1. beta-Ag2Te: r²SCAN0 conventional cell volume 278.3 Å³, number of atoms in the cell 12, volume per atom 23.19 Å³